r2SCAN+rVV10 run on rhombohedral TlAgCa2Cl6 [R3] finished: centre of gravity of the occupied Cl 3p states with respect to the top of the valence band = -2.15 eV
r2SCAN+rVV10 run on tetragonal Cs2TlI5 [I4mm] finished: centre of gravity of the occupied I 5p states with respect to the top of the valence band = -1.37 eV
r2SCAN run on cubic TlPdCl3 [Pm-3m] finished: centre of gravity of the occupied Cl 3p states with respect to the top of the valence band = -2.88 eV
r2SCAN+rVV10 run on CsKAl2Cl8 [R-3] finished: centre of gravity of the occupied Cl 3p states with respect to the top of the valence band = -1.08 eV
r2SCAN+rVV10 run on orthorhombic CsGd2CuTeS3 [Cmcm] finished: centre of gravity of the occupied S 3p states with respect to the top of the valence band = -2.86 eV
r2SCAN+rVV10 run on trigonal NaAgSnCl6 [P-31c] finished: centre of gravity of the occupied Cl 3p states with respect to the top of the valence band = -2.26 eV
r2SCAN+rVV10 run on triclinic C10H15As5Cu2FeI2 [P-1] finished: centre of gravity of the occupied As 4s states with respect to the top of the valence band = -10.19 eV, As 4p electron count per atom (filled states) = 3.3, H 1s electron count per atom (filled states) = 0.7, centre of gravity of the occupied H 1s states with respect to the top of the valence band = -5.83 eV, I 5p electron count per atom (filled states) = 5.5, centre of gravity of the occupied I 5p states with respect to the top of the valence band = -2.50 eV
r2SCAN+rVV10 run on rhombohedral Ba3AgUS6 [R-3c] finished: centre of gravity of the occupied U 5f states with respect to the top of the valence band = -0.93 eV, S 3p electron count per atom (filled states) = 4.9, centre of gravity of the occupied S 3p states with respect to the top of the valence band = -2.01 eV
r2SCAN+rVV10 run on monoclinic RbPbHgBr5 [C2/c] finished: centre of gravity of the occupied Hg 5d states with respect to the top of the valence band = -5.97 eV, Br 4p electron count per atom (filled states) = 5.5, centre of gravity of the occupied Br 4p states with respect to the top of the valence band = -1.67 eV
r2SCAN+U+rVV10 run on orthorhombic TlFeBr3 [Pnma] finished: centre of gravity of the occupied Br 4p states with respect to the top of the valence band = -2.14 eV
r2SCAN+rVV10 run on K3SnGe2Br9 [P-3m1] finished: centre of gravity of the occupied Ge 4s states with respect to the top of the valence band = -7.84 eV, Ge 4p electron count per atom (filled states) = 1.8, Br 4p electron count per atom (filled states) = 5.4, centre of gravity of the occupied Br 4p states with respect to the top of the valence band = -3.88 eV
r2SCAN+rVV10 run on trigonal CsRbPaBr6 [P-31c] finished: centre of gravity of the occupied Pa 5f states with respect to the top of the valence band = -1.31 eV, Br 4p electron count per atom (filled states) = 5.4, centre of gravity of the occupied Br 4p states with respect to the top of the valence band = -3.33 eV
r2SCAN+rVV10 run on triclinic MgGa2Te3Se [P1] finished: centre of gravity of the occupied Te 5p states with respect to the top of the valence band = -1.94 eV, Se 4p electron count per atom (filled states) = 4.7, centre of gravity of the occupied Se 4p states with respect to the top of the valence band = -2.50 eV
r2SCAN+rVV10 run on monoclinic FrBiMgTe3 [P21/m] finished: centre of gravity of the occupied Te 5p states with respect to the top of the valence band = -1.46 eV
r2SCAN+rVV10 run on orthorhombic Ag3AsSe4 [Pmn21] finished: centre of gravity of the occupied Se 4p states with respect to the top of the valence band = -3.05 eV
r2SCAN+U+rVV10 run on KPbTiCl6 [Cc] finished: centre of gravity of the occupied Ti 3d states with respect to the top of the valence band = -2.53 eV, Cl 3p electron count per atom (filled states) = 5.5, centre of gravity of the occupied Cl 3p states with respect to the top of the valence band = -3.06 eV
r2SCAN+rVV10 run on triclinic Rb2AgPS4 [P-1] finished: centre of gravity of the occupied S 3p states with respect to the top of the valence band = -2.30 eV
r2SCAN+rVV10 run on LaBiTe [Pnma] finished: centre of gravity of the occupied Bi 6p states with respect to the top of the valence band = -2.33 eV, Te 5s electron count per atom (filled states) = 1.7, centre of gravity of the occupied Te 5s states with respect to the top of the valence band = -10.98 eV, Te 5p electron count per atom (filled states) = 4.5, centre of gravity of the occupied Te 5p states with respect to the top of the valence band = -2.59 eV
r2SCAN+rVV10 run on monoclinic Rb2NaTlBr6 [P21/c] finished: centre of gravity of the occupied Br 4p states with respect to the top of the valence band = -0.84 eV
r2SCAN+rVV10 run on triclinic Ba2GdGaS5 [P-1] finished: centre of gravity of the occupied Ga 4s states with respect to the top of the valence band = -7.52 eV, Ga 4p electron count per atom (filled states) = 1.8, S 3p electron count per atom (filled states) = 5.0, centre of gravity of the occupied S 3p states with respect to the top of the valence band = -1.56 eV
r2SCAN+rVV10 run on orthorhombic CsCuNpTe3 [Cmcm] finished: centre of gravity of the occupied Np 5f states with respect to the top of the valence band = -0.91 eV, Te 5s electron count per atom (filled states) = 1.7, centre of gravity of the occupied Te 5s states with respect to the top of the valence band = -10.46 eV, Te 5p electron count per atom (filled states) = 4.6, centre of gravity of the occupied Te 5p states with respect to the top of the valence band = -1.95 eV
r2SCAN+rVV10 run on NaNpH2Cl8 [P-1] finished: centre of gravity of the occupied Cl 3p states with respect to the top of the valence band = -2.10 eV
r2SCAN+rVV10 run on cubic Cs2PbBr6 [Fm-3m] finished: centre of gravity of the occupied Br 4p states with respect to the top of the valence band = -1.11 eV
r2SCAN+rVV10 run on tetragonal Cs2SnICl3 [I4mm] finished: centre of gravity of the occupied I 5p states with respect to the top of the valence band = -2.18 eV, Cl 3p electron count per atom (filled states) = 5.6, centre of gravity of the occupied Cl 3p states with respect to the top of the valence band = -3.71 eV